Computed values

Compound  Space group  Functional  Remark  Result
TaCo  P21/m  r²SCAN  -  volume of the unit cell 56.30 Å³; number of formula units Z 2; volume per atom 14.07 Å³
CrTiMoN3  P3m1  GGA-PBEsol  doubtful  volume of the unit cell (Z = 2) 108.9 Å³
ordered MoS1.5Se0.5  P2_1/m, No. 11  PBE+D3(BJ)  -  volume of the unit cell (12 atoms) 214.8 Å³; volume per atom 17.90 Å³
Mn-Ni-Zn-Bi compound Mn16Ni3ZnBi8  P422, No. 89  r²SCAN  -  volume of the unit cell 548.0 Å³; number of formula units Z 1
Sc3AlN4  C2/m  r²SCAN  -  volume of the unit cell 170.3 Å³; number of formula units Z 2
Mg-Y-Au compound MgYAu2  P4/mmm, No. 123  PET-OMAD-S (machine-learned potential)  -  volume of the unit cell (Z = 1) 79.46 Å³; volume per atom 19.86 Å³
Ni-Al compound NiAl  R-3m, No. 166  EAM (force field)  -  volume of the unit cell (hexagonal axes) 68.14 Å³; number of atoms in the cell 6
lithium gold fluoride (LiAuF6)  R-3, No. 148  SevenNet-0 (machine-learned potential)  -  volume of the unit cell (hexagonal axes) 320.6 Å³; number of atoms in the cell 24; volume per atom 13.36 Å³
radium niobium sulfide (Ra3Nb2S7)  I4/mmm, No. 139  r²SCAN+rVV10  -  volume of the unit cell (Z = 2) 611.5 Å³
yttrium iron germanide (YFe6Ge6)  Immm, No. 71  r²SCAN  -  volume of the unit cell 370.8 Å³; number of atoms in the cell 26
RbKBr2F2  Cmcm, No. 63  GGA-PBEsol  -  volume of the unit cell 598.7 Å³; number of formula units Z 4; volume per atom 24.95 Å³
SnO2  P42/nmc  vdW-DF-cx  -  volume of the unit cell 70.63 Å³; number of formula units Z 2; volume per atom 11.77 Å³
hafnium molybdenum arsenide (Hf2MoAs6)  C222, No. 21  PET-OMAD-S (machine-learned potential)  -  volume of the unit cell (18 atoms) 304.5 Å³; volume per atom 16.92 Å³
rhodium bismuth selenide (RhBiSe)  P2_13, No. 198  revTPSS  -  volume of the unit cell (12 atoms) 249.4 Å³
lithium niobium copper oxide (Li4NbCu3O8)  C2/m, No. 12  GGA-PBEsol  -  volume of the unit cell 301.5 Å³; number of atoms in the cell 32
CaFeCoP2  I-4m2  r²SCAN  doubtful: it relaxed to a cell whose proportions differ from the given one's by over 8%  volume of the unit cell (10 atoms) 148.3 Å³; volume per atom 14.83 Å³
Ba4PoO6  R-3c, No. 167  r²SCAN  -  volume of the unit cell (hexagonal axes) 1272 Å³; number of formula units Z 6; volume per atom 19.28 Å³
Fe-Co-Ni compound FeCoNi3  R3m, No. 160  r²SCAN  -  volume of the unit cell (hexagonal axes, Z = 3) 162.2 Å³
Pd-Pt-Sn compound PdPtSn  P2_1/m, No. 11  GGA-PBEsol  -  volume of the unit cell 102.4 Å³; number of formula units Z 2
niobium molybdenum oxide (Nb2MoO6)  P2/c, No. 13  r²SCAN+U  -  volume of the unit cell (Z = 2) 214.7 Å³
indium silver arsenide (InAgAs2)  P2/m, No. 10  HSE  doubtful: it relaxed to a cell whose proportions differ from the given one's by over 8%  volume of the unit cell (4 atoms) 90.56 Å³
SrBe2P2  I4/mmm  GGA-PBEsol  -  volume of the unit cell (10 atoms) 163.2 Å³
barium magnesium arsenide (BaMg5As4)  P-3m1, No. 164  r²SCAN  -  volume of the unit cell 240.1 Å³; number of atoms in the cell 10
mercury manganese oxide (HgMnO3)  Pm-3m, No. 221  GGA-PBE  -  volume of the unit cell 54.96 Å³; number of atoms in the cell 5; volume per atom 10.99 Å³